DFT results

[r²SCAN+rVV10] NaLiCuAsS4 in I-4: E_form = -0.71 eV/atom
[r2SCAN meta-GGA] Y12Ni6In in Im-3: E_form = -0.34 eV/atom
[DFT (PBE)] Na3Sn2ClF6 in R-3c: E_form = -2.38 eV/atom
[HSE06 hybrid DFT] Mg2Pd2Ga in Immm: E_form = -0.74 eV/atom
[r2SCAN meta-GGA] Ru2Co3PtAl2 in Pmmm: E_form = -0.13 eV/atom
[r2SCAN meta-GGA] FeNi3Cu in P21/m: E_form = -0.01 eV/atom
[r2SCAN meta-GGA] HfNb2AlC2 in P63/mmc: E_form = -0.76 eV/atom
[r2SCAN meta-GGA] MnAu3Zn5 in P63/mcm: E_form = -0.20 eV/atom
[r2SCAN meta-GGA] Zr2Co4P3 in P-62m: E_form = -0.99 eV/atom
[r2SCAN meta-GGA] CaBiO3 in R-3: E_form = -1.94 eV/atom
[rVV10] Zr2GaSb3 in P-4m2 (remark: doubtful: it includes the strain energy of another functional's geometry): E_form = -0.48 eV/atom
[r²SCAN+rVV10] C16H16N6 in P21/c: E_form = -0.04 eV/atom
[r2SCAN meta-GGA] LaNi2Rh in R-3m: E_form = -0.35 eV/atom
[OFR2] ZnNiP in P4/nmm: E_form = -0.32 eV/atom
[r2SCAN meta-GGA] TmPdGa in Pnma: E_form = -0.96 eV/atom
[DFT (PBEsol)] W2Mn3Co in R-3m: E_form = -0.12 eV/atom